DFT results

When BeMn₂O₄ (Pnma) is calculated with r2SCAN+U, the unit cell volume is 280.6 Å³ and the number of atoms in the cell is 28.

When SrMnCrThO₆ (P-1) is calculated with r2SCAN+U, the unit cell volume is 239.6 Å³ and the number of formula units Z is 2.